Computed values

At the HSE06 level, ZnMgGeSeBrCl3 (space group Pm, no. 6) shows a theoretical band gap of 2.86 eV.
At the HSE06 level, the lanthanum-hydrogen pair (La_Zr–H_i) in monoclinic ZrO2 (space group P21/c, no. 14) (remark: the host may rearrange around La_Zr–H_i(+2); the host may rearrange around La_Zr(+1)) shows a binding energy (positive if they attract) (La_Zr(+1) + H_i(+1) → La_Zr–H_i(+2)) of 0.12 eV.